1. GaP, doped with 10^17 cm⁻³ Zn, grown at 900 °C with anion share 0: HSE (33% exact exchange) defect and phase energies in mass action supersaturation Δμ -0.643 eV
2. crystal of CuGaSe2 grown at anion share 1, copper share 1 and a temperature of 950 °C, with sodium doping of 10^16 per cm³: VASP (PBEsol) supersaturation Δμ -1.02 eV
3. beryllium-doped diamond (C) with [Be] = 10^19 cm⁻³ grown at 900 °C: our DFT code (r2SCAN) supersaturation Δμ 3.77 eV
4. beryllium-doped diamond (C) with [Be] = 10^18.8 cm⁻³ grown at 900 °C: VASP (PBEsol) supersaturation Δμ 3.57 eV